DFT results

Ni4AgIn (F-43m) by r2SCAN with spin–orbit coupling → mL(Ni) with spins along the a direction 0.041 μ_B
Na₂CuO₂ (Immm, No. 71) by r2SCAN with spin–orbit coupling → copper orbital moment m_orb for S ∥ c 0.021 μ_B, mL(Cu) with spins along the a direction 0.021 μ_B
La₂Mg₄CoPt (Amm2, No. 38) by r2SCAN with spin–orbit coupling → cobalt orbital moment m_orb for S ∥ c 0.067 μ_B, platinum orbital moment m_orb for S ∥ c 0.005 μ_B, mL(Co) with spins along the a direction 0.076 μ_B, mL(Pt) with spins along the a direction -0.003 μ_B
MnFeNiAl (F4̄3m, No. 216) by r2SCAN with spin–orbit coupling → mL(Mn) with spins along the a direction 0.010 μ_B, mL(Fe) with spins along the a direction 0.007 μ_B, mL(Ni) with spins along the a direction 0.023 μ_B